Computed values

Calculations on TlFe2Cl6 [C2] with r2SCAN+U+rVV10 yield a pressure derivative of the band gap of -22.1 meV/GPa, a calculated band-gap deformation potential dE_g/d ln V of 0.28 eV, a calculated derivative of the smallest direct gap with respect to ln V of 0.25 eV, a d(log moment)/d(log volume) of 0.03 and an incompressibility K of 12.5 GPa. Calculations on K3VO10S2 [#4] with DFT (r2SCAN) yield a pressure derivative of the band gap of 35.4 meV/GPa, a calculated band-gap deformation potential dE_g/d ln V of -0.82 eV, a calculated derivative of the smallest direct gap with respect to ln V of -0.78 eV and an incompressibility K of 23.2 GPa.